## SnTcBr$_{6}$ (C2/m)
r²SCAN+rVV10 results
electron effective mass: 1.80 mₑ